DFT results

According to r2SCAN+rVV10, hexagonal Ca6NiSb2 (P-62m, #189) has a mean Bader charge (Ca) of 1.26 e, a mean Bader charge (Ni) of -3.10 e and a mean Bader charge (Sb) of -2.24 e.
According to r2SCAN+U, orthorhombic BaEr2CoO5 (Immm, #71) has a mean Bader charge (Ba) of 1.54 e, a mean Bader charge (Er) of 2.14 e, a mean Bader charge (Co) of 1.31 e and a mean Bader charge (O) of -1.43 e.